We ran r²SCAN on orthorhombic C$_3$Cl$_2$Li$_6$ in No. 61 and found that its lattice thermal conductivity along a at 300 K by the Boltzmann equation in r2SCAN is 1.91 W/(m K), its lattice thermal conductivity along b at 300 K by the Boltzmann equation in r2SCAN is 1.59 W/(m K), its lattice thermal conductivity along c at 300 K by the Boltzmann equation in r2SCAN is 1.89 W/(m K), its free path beyond which half of the heat is carried at 300 K by the Boltzmann equation in r2SCAN is 9.1 nm, its mean lattice thermal conductivity with one isotope of each element at 300 K by the Boltzmann equation in r2SCAN is 1.82 W/(m K) and its share of the heat-carrying phonons' scattering that is by four-phonon collisions at 300 K by the Boltzmann equation in r2SCAN is 14.1 %.

We ran r2SCAN+rVV10 on monoclinic BiSb$_3$Se$_6$ in No. 11 and found that its lattice thermal conductivity along a at 300 K by the Boltzmann equation in r2SCAN is 0.48 W/(m K), its lattice thermal conductivity along b at 300 K by the Boltzmann equation in r2SCAN is 0.99 W/(m K), its lattice thermal conductivity along c at 300 K by the Boltzmann equation in r2SCAN is 0.23 W/(m K), its free path beyond which half of the heat is carried at 300 K by the Boltzmann equation in r2SCAN is 3.6 nm, its mean lattice thermal conductivity with one isotope of each element at 300 K by the Boltzmann equation in r2SCAN is 0.58 W/(m K) and its share of the heat-carrying phonons' scattering that is by four-phonon collisions at 300 K by the Boltzmann equation in r2SCAN is 11.4 %.

When BiMg2FeO6 in R3 is calculated with r²SCAN (remark: without scattering by spins), the lattice thermal conductivity along a at 300 K by the Boltzmann equation in r2SCAN is 7.80 W/(m K), the lattice thermal conductivity along b at 300 K by the Boltzmann equation in r2SCAN is 7.80 W/(m K), the lattice thermal conductivity along c at 300 K by the Boltzmann equation in r2SCAN is 8.38 W/(m K), the mean lattice thermal conductivity with one isotope of each element at 300 K by the Boltzmann equation in r2SCAN is 8.02 W/(m K) and the lattice thermal conductivity in its best direction at 300 K by the Boltzmann equation in r2SCAN is 8.38 W/(m K).

We ran r2SCAN+rVV10 on monoclinic Al$_2$P$_4$Sr$_3$ in No. 15 and found that its lattice thermal conductivity along a at 300 K by the Boltzmann equation in r2SCAN is 2.98 W/(m K), its lattice thermal conductivity along b at 300 K by the Boltzmann equation in r2SCAN is 3.01 W/(m K), its lattice thermal conductivity along c at 300 K by the Boltzmann equation in r2SCAN is 2.42 W/(m K), its free path beyond which half of the heat is carried at 300 K by the Boltzmann equation in r2SCAN is 63.0 nm, its mean lattice thermal conductivity with one isotope of each element at 300 K by the Boltzmann equation in r2SCAN is 2.81 W/(m K) and its share of the heat-carrying phonons' scattering that is by four-phonon collisions at 300 K by the Boltzmann equation in r2SCAN is 8.2 %.

When ZrSnTe4 in Cmc21 is calculated with r2SCAN+rVV10, the lattice thermal conductivity along a at 300 K by the Boltzmann equation in r2SCAN is 5.93 W/(m K), the lattice thermal conductivity along b at 300 K by the Boltzmann equation in r2SCAN is 0.82 W/(m K), the lattice thermal conductivity along c at 300 K by the Boltzmann equation in r2SCAN is 2.00 W/(m K), the free path beyond which half of the heat is carried at 300 K by the Boltzmann equation in r2SCAN is 45.9 nm, the mean lattice thermal conductivity with one isotope of each element at 300 K by the Boltzmann equation in r2SCAN is 2.96 W/(m K) and the share of the heat-carrying phonons' scattering that is by four-phonon collisions at 300 K by the Boltzmann equation in r2SCAN is 6.0 %.

When phenacite (Be$_2$O$_4$Si) is calculated with r²SCAN, the lattice thermal conductivity along a at 300 K by the Boltzmann equation in r2SCAN is 50.13 W/(m K), the lattice thermal conductivity along b at 300 K by the Boltzmann equation in r2SCAN is 50.13 W/(m K), the lattice thermal conductivity along c at 300 K by the Boltzmann equation in r2SCAN is 80.45 W/(m K), the free path beyond which half of the heat is carried at 300 K by the Boltzmann equation in r2SCAN is 166.6 nm, the mean lattice thermal conductivity with one isotope of each element at 300 K by the Boltzmann equation in r2SCAN is 60.74 W/(m K) and the share of the heat-carrying phonons' scattering that is by four-phonon collisions at 300 K by the Boltzmann equation in r2SCAN is 2.6 %.

We ran r²SCAN on 1:2 ordered perovskite Ba$_3$MgNb$_2$O$_9$ and found that its lattice thermal conductivity along a at 300 K by the Boltzmann equation in r2SCAN is 5.31 W/(m K), its lattice thermal conductivity along b at 300 K by the Boltzmann equation in r2SCAN is 5.31 W/(m K), its lattice thermal conductivity along c at 300 K by the Boltzmann equation in r2SCAN is 4.87 W/(m K), its free path beyond which half of the heat is carried at 300 K by the Boltzmann equation in r2SCAN is 33.8 nm, its mean lattice thermal conductivity with one isotope of each element at 300 K by the Boltzmann equation in r2SCAN is 5.18 W/(m K) and its share of the heat-carrying phonons' scattering that is by four-phonon collisions at 300 K by the Boltzmann equation in r2SCAN is 6.0 %.

When tetragonal NpO$_4$Rb$_2$ in No. 139 is calculated with r2SCAN+rVV10 (remark: without scattering by spins), the lattice thermal conductivity along a at 300 K by the Boltzmann equation in r2SCAN is 5.58 W/(m K), the lattice thermal conductivity along b at 300 K by the Boltzmann equation in r2SCAN is 5.58 W/(m K), the lattice thermal conductivity along c at 300 K by the Boltzmann equation in r2SCAN is 2.10 W/(m K), the mean lattice thermal conductivity with one isotope of each element at 300 K by the Boltzmann equation in r2SCAN is 4.44 W/(m K) and the lattice thermal conductivity in its best direction at 300 K by the Boltzmann equation in r2SCAN is 5.58 W/(m K).

When Mg2CdZnS4 in I-42m is calculated with r²SCAN, the lattice thermal conductivity along a at 300 K by the Boltzmann equation in r2SCAN is 10.93 W/(m K), the lattice thermal conductivity along b at 300 K by the Boltzmann equation in r2SCAN is 10.93 W/(m K), the lattice thermal conductivity along c at 300 K by the Boltzmann equation in r2SCAN is 8.15 W/(m K), the free path beyond which half of the heat is carried at 300 K by the Boltzmann equation in r2SCAN is 135.1 nm, the mean lattice thermal conductivity with one isotope of each element at 300 K by the Boltzmann equation in r2SCAN is 10.29 W/(m K) and the share of the heat-carrying phonons' scattering that is by four-phonon collisions at 300 K by the Boltzmann equation in r2SCAN is 10.2 %.

When cubic Lu$_2$O$_7$Sn$_2$ in No. 227 is calculated with r²SCAN, the lattice thermal conductivity along a at 300 K by the Boltzmann equation in r2SCAN is 2.43 W/(m K), the lattice thermal conductivity along b at 300 K by the Boltzmann equation in r2SCAN is 2.43 W/(m K), the lattice thermal conductivity along c at 300 K by the Boltzmann equation in r2SCAN is 2.43 W/(m K), the free path beyond which half of the heat is carried at 300 K by the Boltzmann equation in r2SCAN is 24.2 nm, the mean lattice thermal conductivity with one isotope of each element at 300 K by the Boltzmann equation in r2SCAN is 2.44 W/(m K) and the share of the heat-carrying phonons' scattering that is by four-phonon collisions at 300 K by the Boltzmann equation in r2SCAN is 17.0 %.

When epsilon-Ag$_2$O$_{11}$V$_4$ in No. 12 is calculated with r²SCAN, the lattice thermal conductivity along a at 300 K by the Boltzmann equation in r2SCAN is 1.12 W/(m K), the lattice thermal conductivity along b at 300 K by the Boltzmann equation in r2SCAN is 3.14 W/(m K), the lattice thermal conductivity along c at 300 K by the Boltzmann equation in r2SCAN is 1.17 W/(m K), the free path beyond which half of the heat is carried at 300 K by the Boltzmann equation in r2SCAN is 2.2 nm, the mean lattice thermal conductivity with one isotope of each element at 300 K by the Boltzmann equation in r2SCAN is 1.88 W/(m K) and the share of the heat-carrying phonons' scattering that is by four-phonon collisions at 300 K by the Boltzmann equation in r2SCAN is 14.5 %.

We ran r²SCAN on orthorhombic CaLu$_2$O$_4$ in No. 63 and found that its lattice thermal conductivity along a at 300 K by the Boltzmann equation in r2SCAN is 10.05 W/(m K), its lattice thermal conductivity along b at 300 K by the Boltzmann equation in r2SCAN is 5.64 W/(m K), its lattice thermal conductivity along c at 300 K by the Boltzmann equation in r2SCAN is 5.15 W/(m K), its free path beyond which half of the heat is carried at 300 K by the Boltzmann equation in r2SCAN is 23.7 nm, its mean lattice thermal conductivity with one isotope of each element at 300 K by the Boltzmann equation in r2SCAN is 6.96 W/(m K) and its share of the heat-carrying phonons' scattering that is by four-phonon collisions at 300 K by the Boltzmann equation in r2SCAN is 10.9 %.